Calculated properties

Task: estimate the r²SCAN with HSE06's shift result for non-crystalline Si0.55Al0.45O1.78 (remark: a learned potential made the glass).
Answer: calculated Tauc gap 6.378 eV and n at 633 nm 1.546

Q: What does r²SCAN+U give for FeVMoO7 (P-1)?
A: The bulk modulus B_0 is 77 GPa.